DFT results

formula; space group; functional; remark; result
Ge2 N4 Si1; Pm; DFT-PBEsol; -; "unit cell volume 163.7 Å³; number of formula units Z 2; volume per atom 11.70 Å³"
Cd1 Hf2 N1; Cmcm; r2SCAN+rVV10; -; "unit cell volume 259.0 Å³; number of atoms in the cell 16"
Mg1 O18 Sr6 W4; P1; r2SCAN+U; -; "unit cell volume 415.0 Å³; number of formula units Z 1; volume per atom 14.31 Å³"
Ac1 Br1 Te1; P4/nmm; r2SCAN+rVV10; -; unit cell volume (6 atoms) 197.9 Å³
K1 O4 Sr1 Ta1; Cmcm; DFT-HSE06; -; unit cell volume (28 atoms) 421.1 Å³
Al3 As2 B1 N2; Cmm2; vdW-DF-cx; -; unit cell volume (16 atoms) 225.4 Å³
Ba2 Mg1 O6 Te1; Fm-3m; DFT-PBE; -; "unit cell volume 553.4 Å³; number of formula units Z 4; volume per atom 13.83 Å³"
Eu3Cu2P2N; I4/mmm; DFT-r2SCAN; -; unit cell volume (16 atoms) 294.6 Å³
Mn1 Na2 S2; Ibam; HISS; not the ground state; "unit cell volume 449.6 Å³; number of atoms in the cell 20"
K2BrCl; R3m; HSEsol; -; "unit cell volume (hexagonal axes) 786.5 Å³; number of atoms in the cell 24"
CaCO3; Imm2; DFT (LDA); -; unit cell volume (Z = 2) 111.2 Å³
LaAu2ZnGa; F222; optB88-vdW; doubtful: it relaxed to a cell whose proportions differ from the given one's by over 8%; unit cell volume (Z = 4) 427.4 Å³